Simulation summary

crystal	symmetry	functional	remark	result
Y2Co2Ge3	Cmcm	r²SCAN	-	magnetic moment per atom 0.00 μB/atom
RbKCaF4	No. 107	r²SCAN	-	ΔEf -3.46 eV/atom
ScInO3	No. 194	r²SCAN	-	wavenumber of the highest-lying longitudinal polar phonon 734 cm^-1
FrRbK2OI2	I4mm	GGA-PBEsol	without LO-TO splitting	ω_max(Γ) 262 cm^-1